- ordered MgS₀.₅Se₀.₂₅Te₀.₂₅ (No. 160): HSE06 conventional cell volume (hexagonal axes, 24 atoms) 626.6 Å³
- Sn2SSe (Pmm2): PBEsol conventional cell volume 100.5 Å³, number of atoms in the cell 4